| formula | space group | theory | result |
|---|---|---|---|
| Ag3SbS4 | Cc, No. 9 | r2SCAN | density 5.19 g cm⁻³; atomization energy per atom 3.01 eV atom⁻¹ |
| LiCaPd2H6 | Fm-3m, No. 225 | PBEsol | calculated energy band gap 0.00 eV |
| Sc7Ni6Sb7 | R3, No. 146 | PBE | volume per atom 19.8 A^3/atom |
| Fe4NiAl8 | I4mm | r2SCAN | calculated energy band gap 0.00 eV |